Computed values

Compound & Space group & System & Functional & Remark & Result \\
\hline
Pb4AsI5 & P-1 & neutral Pb-on-I antisite (site 1 of 3), 30-atom cell & MS-PBEl & doubtful: the moment doesn't fit the electron count, so bands are partly filled on this k-mesh & net magnetic moment of the simulation cell (spin only) 0.500 μ_B; largest local spin magnetic moment μ$_{spin}$ 0.139 μ_B \\
CaCrO(AsO4) & C2/c & at 600 K & r2SCAN+U & - & lattice thermal conductivity 2.6 W/m·K; phonon thermal conductivity of the isotopically pure crystal 2.6 W/m·K; lattice contribution to the thermal conductivity with 100 nm grains 2.3 W/m·K; lattice contribution to the thermal diffusivity 0.82 mm²/s; volumetric heat capacity at constant volume 3.17 MJ/(m³ K); heat-capacity-weighted phonon–phonon linewidth in per cent of frequency 5.1 \\